DFT results

At the r2SCAN+rVV10 level, Fm-3m Ca(110) on P63mc GaN(11-20) (remark: this method failed a lab check: work of separation) shows a work of separation of 2.04 J m-2.
At the v2-sregTM level, a (001) slab of PdHg (space group P2_13) (film thickness 7.8 Å) shows a density of states N(E) averaged over approximately E_F ± 0.2 eV of 0.375 states/eV per atom.